Calculated properties

orthorhombic trimagnesium diantimonide (Fdd2) / DFT (r2SCAN) / enthalpy of formation -0.47 eV/atom [experimental value: Mg3Sb2 (P-3m1): formation enthalpy = -300.1 kJ/mol]